Computed values

crystal, space group, system, theory, result
tetragonal BaSc2AgZn, I4mm, -, GGA-PBEsol, lowest zone-centre optic mode frequency (negative when imaginary) 81.54 cm^-1
orthorhombic In3SbSe2, Immm, at 0.5 GPa, HSE, lowest zone-centre optic mode frequency (negative when imaginary) 23.15 cm^-1
cubic CeNi2In, Fm-3m, -, SevenNet-0 (machine-learned potential), lowest zone-centre optic mode frequency (negative when imaginary) 41.77 cm^-1
hcp Ni, P63/mmc, -, BEEF-vdW, lowest zone-centre optic mode frequency (negative when imaginary) 125.0 cm^-1
tetragonal CdZn3O4, P-4m2, -1% uniaxial deformation along [001], r²SCAN, lowest zone-centre optic mode frequency (negative when imaginary) 65.08 cm^-1
Sn2SiC, P3m1, -, GGA-PBEsol, lowest zone-centre optic mode frequency (negative when imaginary) 52.48 cm^-1
Ga2Al2PAs3, Cm, -, GGA-PBEsol, lowest zone-centre optic mode frequency (negative when imaginary) 64.55 cm^-1
monoclinic Cs3RbAu2Bi2, Pm, -, r²SCAN, lowest zone-centre optic mode frequency (negative when imaginary) 17.05 cm^-1
Na2AgCl3, Immm, -1% biaxial strain in the (001) plane, r²SCAN, lowest zone-centre optic mode frequency (negative when imaginary) 64.12 cm^-1
rhombohedral BaCaS2, R-3m, "+1.6% equibiaxial strain in (0001), other strain components zero", HSE, lowest zone-centre optic mode frequency (negative when imaginary) 99.75 cm^-1
Ta3ZrC4, P-6m2, -, GGA-PBEsol, lowest zone-centre optic mode frequency (negative when imaginary) 68.74 cm^-1; phonon-limited in-plane resistivity ρab at 300 K 55.58 μΩ·cm; phonon-limited resistivity along the c axis at 300 K 35.53 μΩ·cm; λe-ph 0.978; mean free path le of conduction electrons at 300 K 3.402 nm
tetragonal Ni2ZnGe, P4/mmm, -, N12, lowest zone-centre optic mode frequency (negative when imaginary) 92.95 cm^-1
hexagonal LaYNi4Ga2, P-6m2, -, HSE, lowest zone-centre optic mode frequency (negative when imaginary) 57.31 cm^-1
monoclinic Mg2Pb4S3Se3, Cm, -, MACE-MPA-0 (machine-learned potential), lowest zone-centre optic mode frequency (negative when imaginary) 32.06 cm^-1
K2Ca2SbBi, P4mm, -, GGA-PBEsol, "lowest zone-centre optic mode frequency (negative when imaginary) 51.69 cm^-1; relative permittivity εr (electronic contribution, averaged over directions) 6.663; zero-frequency electronic refractive index (directional average) 2.581"
orthorhombic Co2C, Pnnm, -1.2% uniaxial deformation along [100], GGA-PBEsol, lowest zone-centre optic mode frequency (negative when imaginary) 147.8 cm^-1
rhombohedral Pb4SnS4Se, R-3m, "(0001) biaxial strain, ε = -1%", GAM, lowest zone-centre optic mode frequency (negative when imaginary) -65.19 cm^-1
TiTaMo4, Cmmm, -, EAM (force field), lowest zone-centre optic mode frequency (negative when imaginary) 119.3 cm^-1
tetragonal Ti2Pt2Ni2InAl, P-4m2, +0.5% uniaxial deformation along [001], r²SCAN, lowest zone-centre optic mode frequency (negative when imaginary) 66.55 cm^-1
orthorhombic KAlSeTe, I212121, -, PET-MAD-S 1.6 (machine-learned potential), lowest zone-centre optic mode frequency (negative when imaginary) 43.34 cm^-1
PtCu6Al7, P2/m, -, GGA-PBEsol, lowest zone-centre optic mode frequency (negative when imaginary) 76.82 cm^-1
HgCd3Te4, Pmm2, -, r²SCAN, lowest zone-centre optic mode frequency (negative when imaginary) 22.52 cm^-1; lattice thermal conductivity (κxx + κyy + κzz)/3 at 300 K 1.682 W/m·K; average lattice thermal conductivity of the isotopically pure crystal at 300 K 1.690 W/m·K
WC-type MoC, -, -, DFT-LDA, lowest zone-centre optic mode frequency (negative when imaginary) 560.3 cm^-1
infinite-layer CaCuO2, -, "+1.5% [110] uniaxial strain, lateral dimensions fixed", PET-MAD-S 1.6 (machine-learned potential), lowest zone-centre optic mode frequency (negative when imaginary) 118.4 cm^-1